fluorite-type CoSi2 by PBE → volume of the unit cell 153.8 Å³, number of atoms in the cell 12
Fe4CoBe20Al5 [I-4, tetragonal] by PBEsol → unit cell volume (60 atoms) 526.2 Å³
YCoIn5 [P4/mmm, tetragonal] by PET-OMat-S (machine-learned potential) → volume of the unit cell 158.3 Å³, number of atoms in the cell 7
Co8Si2VGe [Pm, monoclinic] by PBEsol → unit-cell volume 126.9 Å³, number of atoms in the cell 12, volume per atom 10.57 Å³
Na2CdSiSe4 [I-4, tetragonal] by PET-MAD-S 1.6 (machine-learned potential) → unit-cell volume 444.1 Å³, number of atoms in the cell 16
Ti6Co7Al16 [Fm-3m] by r2SCAN → unit cell volume (116 atoms) 1596 Å³
Mg2Au3Ga2 [C2/m, monoclinic] by r2SCAN → cell volume V (Z = 2) 261.2 Å³, volume per atom 18.66 Å³
MnRhPd4 [Pnma, orthorhombic] by PBE → cell volume (24 atoms) 356.4 Å³
TiTc2Al [Fm-3m] by r2SCAN → cell volume V 229.6 Å³, number of formula units Z 4
K2LiP [R3m, rhombohedral] by optB88-vdW (remark: doubtful: it relaxed to a cell whose proportions differ from the given one's by over 8%) → unit cell volume (hexagonal axes, 12 atoms) 328.3 Å³
IrCoSi2 [Pmn2_1, orthorhombic] by r2SCAN → volume of the unit cell 102.4 Å³, number of atoms in the cell 8, volume per atom 12.81 Å³
BaZn3S4 [I-42m, tetragonal] by r2SCAN → unit-cell volume (Z = 2) 357.3 Å³, volume per atom 22.33 Å³